* GaN, C–Ge defect pair (C_N–Ge_Ga): hybrid DFT (HSE06) pairing energy (isolated defects minus complex) for C_N⁰ + Ge_Ga¹⁺ → (C_N-Ge_Ga)¹⁺ 0.35 eV, pairing energy (isolated defects minus complex) for C_N¹⁻ + Ge_Ga¹⁺ → (C_N-Ge_Ga)⁰ 0.98 eV
* diamond cubic Si (Fd-3m), Au on Si's site next to interstitial C: DFT (r2SCAN) (remark: Au_Si–C_i(-1) can rearrange into a lower defect; Au_Si–C_i can rearrange into a lower defect) pairing energy (isolated defects minus complex) for Au_Si¹⁻ + Cᵢ⁰ → (Au_Si-Cᵢ)¹⁻ 1.50 eV
* HfO2 (Pca21), F on O's site next to Si on Hf's site: hybrid DFT (HSE06) (remark: some electrons of F_O–Si_Hf(-3) may be the host's own) pairing energy (isolated defects minus complex) for F_O¹⁻ + Si_Hf²⁻ → (F_O-Si_Hf)³⁻ 0.89 eV
* monoclinic ZrO₂ (P2₁/c, monoclinic), Sr–Ti defect pair (Sr_Zr–Ti_Zr): DFT (r2SCAN) pairing energy (isolated defects minus complex) for Sr_Zr²⁻ + Ti_Zr⁰ → (Sr_Zr-Ti_Zr)²⁻ 0.44 eV, pairing energy (isolated defects minus complex) for Sr_Zr²⁻ + Ti_Zr¹⁻ → (Sr_Zr-Ti_Zr)³⁻ -0.13 eV
* InGaZnO4 (P2/m), Mg on Zn's site next to Sn on Ga's site, an ordered alloy: hybrid DFT (HSE06) pairing energy (isolated defects minus complex) for EF at the VBM -0.01 eV, pairing energy (isolated defects minus complex) for EF at midgap -0.01 eV, pairing energy (isolated defects minus complex) for EF at the CBM -0.01 eV, pairing energy (isolated defects minus complex) for neutral pair from neutral constituents -0.01 eV
* Ge, Si–O defect pair (Si_Ge–Oᵢ): hybrid DFT (HSE06) pairing energy (isolated defects minus complex) for Si_Ge⁰ + Oᵢ⁰ → (Si_Ge-Oᵢ)⁰ 0.94 eV
* ZnO, Ga–Na defect pair (Ga_Zn–Na_Zn): DFT (r2SCAN) (remark: a level of Na_Zn may be missing) pairing energy (isolated defects minus complex) for Ga_Zn¹⁺ + Na_Zn¹⁻ → (Ga_Zn-Na_Zn)⁰ 0.54 eV
* bixbyite In₂O₃, Ga–vacancy defect pair (Ga_In–V_In): hybrid DFT (HSE06) (remark: the host may rearrange around Ga_In–v_In(+1); the host may rearrange around v_In(+1)) pairing energy (isolated defects minus complex) for Ga_In⁰ + V_In¹⁺ → (Ga_In-V_In)¹⁺ 0.42 eV